Simulation summary

Q: What does SevenNet-0+D3(BJ) (machine-learned potential) give for rhombohedral Ga4TeSe3 (space group R3m)?
A: The VRH shear modulus G is 15.07 GPa, the Young's modulus E in the Hill approximation is 38.69 GPa, the highest Γ-point phonon frequency of the simulation cell is 277.6 cm-1, the energy relative to the Pm ordering is -7.894 meV atom⁻¹ and the Poisson's ratio from the Hill-averaged bulk and shear moduli is 0.284.

Task: estimate the MACE-MPA-0 (machine-learned potential) result for Hf3Ru2Au (space group P4/mmm).
Answer: VRH shear modulus G 52.08 GPa, Young's modulus E in the Hill approximation 140.8 GPa, single-crystal elastic constant C11 250.7 GPa, single-crystal elastic constant C12 98.00 GPa, single-crystal elastic constant C13 135.9 GPa and single-crystal elastic constant C33 189.9 GPa

Q: What does PET-MAD-S 1.6+D3(BJ) (machine-learned potential) give for rhombohedral MgBe3SeTe3 (space group R3m)?
A: The VRH shear modulus G is 30.12 GPa, the Young's modulus E in the Hill approximation is 76.25 GPa, the single-crystal elastic constant C11 is 102.0 GPa, the single-crystal elastic constant C12 is 31.89 GPa, the single-crystal elastic constant C13 is 25.93 GPa and the single-crystal elastic constant C33 is 117.0 GPa.

Q: What does MACE-MPA-0 (machine-learned potential) give for Zr4AsP3Te2Se2 (space group P1)?
A: The VRH shear modulus G is 46.32 GPa, the Young's modulus E in the Hill approximation is 116.0 GPa, the highest Γ-point phonon frequency of the simulation cell is 301.9 cm-1, the energy of mixing ΔE_mix (reference states: Zr2As2TeSe and Zr2P2TeSe, both in space group Imm2) is 3.380 meV atom⁻¹, the Poisson's ratio from the Hill-averaged bulk and shear moduli is 0.252 and the longitudinal wave speed cL in a polycrystal is 4.747 km s⁻¹.

Task: estimate the MACE-MPA-0 (machine-learned potential) result for tetragonal CsRbLi2Te2 (space group P4mm).
Answer: VRH shear modulus G 10.88 GPa, Young's modulus E in the Hill approximation 26.64 GPa, single-crystal elastic constant C11 37.80 GPa, single-crystal elastic constant C12 9.28 GPa, single-crystal elastic constant C13 9.04 GPa and single-crystal elastic constant C33 20.42 GPa

Q: What does PET-OMAD-S (machine-learned potential) give for trigonal Ta2Nb2CN (space group P3m1)?
A: The VRH shear modulus G is 83.00 GPa, the Young's modulus E in the Hill approximation is 222.0 GPa, the single-crystal elastic constant C11 is 385.0 GPa, the single-crystal elastic constant C12 is 122.4 GPa, the single-crystal elastic constant C13 is 162.1 GPa and the single-crystal elastic constant C33 is 383.0 GPa.

Task: estimate the PET-OMat-S (machine-learned potential) result for hexagonal Na2CdZnP2 (space group P-6m2).
Answer: VRH shear modulus G 19.79 GPa, Young's modulus E in the Hill approximation 49.82 GPa, single-crystal elastic constant C11 114.5 GPa, single-crystal elastic constant C12 55.32 GPa, single-crystal elastic constant C13 9.00 GPa and single-crystal elastic constant C33 27.78 GPa

Q: What does PET-OMAD-S (machine-learned potential) give for YAgSeS (space group P3m1) (1 + 1 superlattice)?
A: The VRH shear modulus G is 16.94 GPa, the Young's modulus E in the Hill approximation is 46.61 GPa, the single-crystal elastic constant C11 is 100.5 GPa, the single-crystal elastic constant C12 is 42.05 GPa, the single-crystal elastic constant C13 is 45.41 GPa and the single-crystal elastic constant C33 is 94.51 GPa.